Calculations on monoclinic YBi2O3Cl3 (C2/m, #12) with HSE yield a calculated VBM–CBM gap of 4.64 eV.

Calculations on rock-salt RbCl (Fm-3m) with r²SCAN yield a calculated VBM–CBM gap of 5.56 eV. Measurements on it find a band gap of 8.2 eV (rocksalt, 80 K, direct, Γ15(3/2)-Γ1 interband threshold, optical absorption).